formula  space group  system  experiment  functional  remark  result
Y$_4$SeS$_2$  R-3m  -  -  r2SCAN+rVV10  -  elastic constant C33 129.7 GPa; elastic constant C44 42.81 GPa; Poisson's ratio (Hill average) 0.281
α-quartz GeO2  P3121  -  band gap = 6.6 eV (hexagonal, quartz type)  GW (G₀W₀@r2SCAN)  -  theoretical band gap 6.51 eV
Nd$_2$HfS$_5$  Pnma  T = 600 K  -  DFT-r2SCAN  -  median free path (heat carriers) 18 nm; median speed (heat carriers) 2.4 km/s; median lifetime (heat carriers) 6.8 ps
Ba$_7$InSb$_2$O$_2$  I4/mmm  -  -  r2SCAN+rVV10  -  bulk modulus 38 GPa
GaAl$_4$N$_2$P$_3$  I-4m2  (001) biaxial strain, ε$_∥$ = +1.6%, ε$_⊥$ = 0  -  DFT-r2SCAN  -  lowest optical phonon at the zone centre (negative if imaginary) 101.2 cm⁻¹
SrBi$_2$Te$_4$  Cmcm  -  -  r2SCAN+rVV10  -  theoretical least direct gap 0.88 eV; theoretical band gap with spin-orbit coupling 0.00 eV
In6WO12  R-3  N on O's site, site 18f at 0.02 0.18 0.88  -  r2SCAN with HSE06 band edges  -  transition level above valence band (+3/+2) 1.44 eV; transition level below conduction band (+3/+2) 2.26 eV
IrAsTe  P2$_1$/c  neutral Ir vacancy, supercell of 24 atoms  -  DFT-HSE06  -  theoretical gap between filled and empty levels 0.000 eV
Bi$_3$CrO$_7$  C222$_1$  -  -  r2SCAN+U  -  bulk modulus 137 GPa
Ag$_2$ZnSiTe$_4$  I-42m  -  -  DD-r2SCANH with spin-orbit coupling  -  excess of the least direct gap over the band gap by DD-r2SCANH 0.00 eV
Cd$_5$Hg$_2$S$_6$Se  Imm2  under uniaxial strain of -1% in the [100] direction  -  DFT-r2SCAN  -  energy relative to the unstrained cell 0.375 meV/atom; uniaxial stress, positive in tension -0.463 GPa
K$_2$Nd$_2$PaSe$_6$  C2/m  -  -  r2SCAN+rVV10  -  sizes of spin moments without 4f moments (with spin-orbit coupling, Pa) 0.93 μB; net spin moment without 4f moments (with spin-orbit coupling) 0.95 μB per formula unit
Mn$_4$Pd$_5$  I4/mmm  -  -  DFT-PBEsol  not the ground state  volume 14.4 Å³ per atom
Co$_2$SbAs  Pmma  -  -  DFT-HSE06  -  theoretical band gap 0.00 eV
Mn$_2$FeAl$_3$  P4/mmm  -  -  DFT-r2SCAN  doubtful: it relaxed to a cell whose proportions differ from the given one's by over 8%  lowest optical phonon at the zone centre (negative if imaginary) 145.6 cm⁻¹
GaSb  -  +1% (001) biaxial strain  -  optB86b-vdW  -  lowest optical phonon at the zone centre (negative if imaginary) 212.4 cm⁻¹
Ba$_2$GaGe  P2$_1$/m  -  -  DFT-r2SCAN  -  electrons per atom (filled shells, Ge 4s) 1.6; band centre from the Fermi level (filled shells, Ge 4s) -7.75 eV; electrons per atom (filled shells, Ge 4p) 3.7; band centre from the Fermi level (filled shells, Ge 4p) -1.58 eV
In$_2$GaAlTe$_4$  C2  free holes  -  r2SCAN with spin–orbit coupling  The undoped crystal's own electrons and holes change the coefficient by 10 μV/K or more up to 10¹⁹ per cm³ at 600 K and up to 10²⁰ at 900 K, and the second set's often at heavier doping and lower temperature too. Those values, of which some even have their sign reversed, hang on the gap, and on giving electrons and holes the same relaxation time. r2SCAN usually makes a gap too narrow. HSE06 gives these bands a gap of 0.70 eV  Seebeck coefficient at 300 K (doping 1e+18 per cm³) 555 μV/K; Seebeck coefficient at 300 K (doping 1e+19 per cm³) 359 μV/K; Seebeck coefficient at 300 K (doping 1e+20 per cm³) 177 μV/K; Seebeck coefficient at 300 K (doping 1e+21 per cm³) 47 μV/K
TiNi$_6$Ge  P4/mmm  -  -  DFT-r2SCAN  -  resistivity times mean free path along worst axis 31.6 ×10⁻¹⁶ Ω m²
a-In-Sn-Zr-O (cation ratio In:Sn:Zr = 66:23:11)  -  -  -  r2SCAN+rVV10  a learned potential made the glass  density 6.67 g/cm³
W$_3$Al$_2$GeSi$_3$  C2  -  -  DFT-r2SCAN  -  resistivity times mean free path along worst axis 31.3 ×10⁻¹⁶ Ω m²
Cs2WBr2Cl4  I4/mmm, no. 139  -  -  r2SCAN+U+rVV10  -  energy above hull 0.0 meV/atom; density 4.44 g/cm³
In0.6875Ga0.3125As/AlAs0.6875Sb0.3125 on In0.625Al0.375As(001)  -  -  -  HSE06 with spin–orbit coupling  -  electron barrier from the first layer into the second 0.908 eV; hole barrier from the first layer into the second 0.102 eV; theoretical first layer's gap 0.464 eV; theoretical second layer's gap 1.47 eV
K$_5$HfO$_3$N  Pbca  -  -  the learned potential PET-MAD, at its own relaxed structure and not DFT's  -  volume in a learned potential, at its own relaxed structure 21.40 Å³ per atom; formation energy in a learned potential, at its own relaxed structures -1.595 eV per atom; energy above rivals in a learned potential, at its own relaxed structures 95 meV per atom
NH$_4$NaPO$_3$F·H$_2$O  Pc  -  -  DFT-HSE06  -  theoretical least direct gap 6.91 eV; theoretical band gap with spin-orbit coupling 6.91 eV
zinc-blende GaAs  F-43m  -  longitudinal speed of sound = 5150 m/s, transverse speed of sound = 3.35 km/s (single crystal, 300 K, piezoelectrically active shear mode), Debye temperature = 344 K (cubic)  DFT-r2SCAN  -  bulk over shear modulus 1.52; longitudinal sound speed 5.08 km/s; transverse sound speed 3.01 km/s; mean sound speed 3.33 km/s; Debye temperature 350 K; minimum lattice thermal conductivity 0.77 W/(m K)
SrPbBr$_4$  P4/mmm  -  -  DFT-r2SCAN  -  highest zone-centre vibration of the computed cell 132.6 cm⁻¹
CsLaMgBr$_6$  P-31c  -  -  r2SCAN+rVV10  -  energy above hull 88 meV/atom; cohesive energy 3.74 eV/atom; density 3.56 g/cm³
Y$_6$BeBr$_{10}$  P-1  -  -  DFT-HSE06  -  theoretical band gap 0.00 eV
La$_2$ZrN$_2$Te$_2$  I4/mmm  -  -  DFT-r2SCAN  -  bulk modulus 65 GPa
C2S7Cl6  P-1  -  -  r2SCAN+rVV10  -  mean electron effective mass 3.40 electron masses
monoclinic BaSi$_2$O$_5$  -  P on the Si site, 8f (0.07, 0.11, 0.77), growth conditions giving the lowest defect formation energy  -  r2SCAN with HSE06 band edges  -  formation energy with Fermi level in mid gap 0.60 eV